Ca3Fe2CuO6 (C2/m, #12) by DFT (LDA) (remark: another spin order may be lower) → net magnetic moment 5.83 μB/formula unit
Cr3Fe5 (Cmmm, #65) by optPBE-vdW (remark: doubtful; another spin order may be lower) → net magnetic moment 3.67 μB/formula unit
Ca6Fe17O32 (Cm, #8) by r2SCAN+U (remark: the magnetic order is undecided) → net magnetic moment 24.00 μB/formula unit
Cs4Fe3RuO8 (P-4, #81) by DFT-r2SCAN → net magnetic moment 0.00 μB/formula unit